First-principles data

| compound | symmetry | method | result |
|---|---|---|---|
| Cd$_3$Ga$_2$As$_2$Se$_2$S | Imm2 | DFT-r2SCAN | bulk modulus B 60 GPa |
| Rb2Cu(CO3)2 | C2/m | DFT-HSE06 | theoretical electronic band gap 3.74 eV |